Computed values

We ran HSE06 on CuCdAlS3 (space group C2221) and found that its theoretical band gap is 2.4 eV.